First-principles data

formula; symmetry; method; result
CaF5Mn; P21/c; r2SCAN+U; "Mn–F nearest-neighbor distance 1.83 Å; Ca–F nearest-neighbor distance 2.22 Å"
C12H20BPSi; P21; r2SCAN+rVV10; "C–H nearest-neighbor distance 1.08 Å; B–H nearest-neighbor distance 1.21 Å; d_NN(C–C) 1.39 Å; C–P nearest-neighbor distance 1.83 Å; Si–C nearest-neighbor distance 1.86 Å"
Ag2S4SbY; P2/m; r2SCAN meta-GGA; "Y–S nearest-neighbor distance 2.74 Å; Sb–S nearest-neighbor distance 2.75 Å; Ag–S nearest-neighbor distance 2.76 Å"
EuH9Re; P63/mmc; r2SCAN meta-GGA; "Re–H nearest-neighbor distance 1.66 Å; Eu–H nearest-neighbor distance 2.57 Å"